HfTi2C3 [P3m1] was studied in MACE-MPA-0 (machine-learned potential) (remark: doubtful), where its volume of the conventional unit cell (Z = 2) equals 156.5 Å³. AsBr2Cd3Cl [Pm] was studied in PET-OMAD-S (machine-learned potential), where its unit cell volume equals 235.9 Å³ and its number of formula units Z equals 1. Within r²SCAN+rVV10, Eu2I3Br [P21/m] is found to have a cell volume V of 413.3 Å³ and a number of formula units Z of 2. Within DFT (r2SCAN), Hf6WZn5 [Cmmm] is found to have a unit cell volume of 429.6 Å³ and a number of atoms in the cell of 24. CuMgP [P4/nmm] was studied in DFT (LDA), where its cell volume V equals 86.30 Å³, its number of formula units Z equals 2 and its volume per atom equals 14.38 Å³. Within DFT-PBEsol, CoGe2Ir [Fm-3m] is found to have a conventional cell volume of 214.6 Å³ and a number of formula units Z of 4. Within DFT (r2SCAN), CaSnP2Se6 [P21] is found to have a unit cell volume (Z = 2) of 518.2 Å³. Within r²SCAN+rVV10, BiGaMn2Te4Zn2 [Pmn21] is found to have a volume of the conventional unit cell (Z = 2) of 597.8 Å³. AlO [I4/mmm] was studied in BLYP, where its unit cell volume equals 109.5 Å³ and its number of formula units Z equals 4. Mg2S3SeZn2 [P3m1] was studied in DFT (r2SCAN), where its cell volume (8 atoms) equals 175.6 Å³ and its volume per atom equals 21.96 Å³. KO6W2 [P4/mmm] was studied in DFT (r2SCAN), where its volume of the conventional unit cell equals 115.0 Å³ and its number of formula units Z equals 1. C2GeSi3 [I-4m2] was studied in DFT-PBE, where its unit cell volume equals 160.7 Å³, its number of atoms in the cell equals 12 and its volume per atom equals 13.39 Å³.